Calculated properties

trigonal CuSrO6I (11-20) [P312, trigonal] (7.7 Å thick film) was studied in PBEsol+DMFT, where its long-time d-shell moment in the paramagnet (maximum over sites) equals 0.944 μB and its largest instantaneous d-shell moment m_inst equals 0.980 μB.

The point defect Mn(Cu) (next to 2 Al, 6 Cu, 2 Ni and 2 Pt) in monoclinic AlCu5Ni2Pt2 [C2, monoclinic] (sublattice concentration 1/15) was studied in r2SCAN+rVV10, where its substitution energy E_sub equals -0.4 eV.

Zr2TaNbGe2 [Immm] was studied in r²SCAN, where its volume-specific absorption cross-section σ_abs/V of a small sphere in H₂O (400–700 nm) equals 14 μm²/μm³ and its volume-specific absorption cross-section σ_abs/V of a small sphere in H₂O (700–1350 nm) equals 4.9 μm²/μm³.

Within r²SCAN, tetragonal RhRuZrSc [P4mm, tetragonal] is found to have an electric field gradient (EFG) V_zz at scandium nuclei of 0.08 ×10²¹ V/m², an electric field gradient asymmetry η at the scandium nucleus of 0.00, a magnitude of the Sc quadrupole coupling constant of 0.439 MHz, a highest zero-field quadrupole resonance frequency of the Sc nuclei of 0.094 MHz, an electric field gradient (EFG) V_zz at zirconium nuclei of 1.08 ×10²¹ V/m² and an electric field gradient asymmetry η at the zirconium nucleus of 0.00.

A dilute P solute in rock-salt NbC [Fm-3m] was studied in r²SCAN, where its solution energy of P on the C site equals 1.47 eV, its solution energy of P on the C site at saturation equals 2.50 eV and its volume change per P atom substituting for C equals 10.2 Å³.

Within r²SCAN, orthorhombic LaB2O4F [Pbca, orthorhombic] is found to have a calculated min. direct gap of 5.88 eV.

Within PET-OMat-S+D3(BJ) (machine-learned potential), monoclinic TiK2Cl2I4 [C2/m, monoclinic] (remark: without LO-TO splitting) is found to have a top zone-centre optical mode of 353 1/cm.

Within HSE, tetragonal SnMnMg30O32 [P4/mmm, tetragonal] is found to have a calculated band-gap energy of 2.7 eV.